DFT results

When the 2D heterostructure WTeSe/HfNBr is calculated with r2SCAN+rVV10, the interlayer adhesion energy is 15.63 meV/Å², the vdW gap width is 3.532 Å and the interface dipole barrier is 0.088 eV. When SrCaIn₄O₈ in R3m, No. 160 is calculated with DFT (r2SCAN), the energy offset between the first and second valence bands is 0.00 eV.